First-principles data

DFT (PBEsol) run on copper molybdate (P4/nbm) finished: cell volume (12 atoms) = 123.6 Å³
rMS-RPBEl run on Mg4Te7O (R3) finished: cell volume (hexagonal axes) = 992.0 Å³, number of formula units Z = 3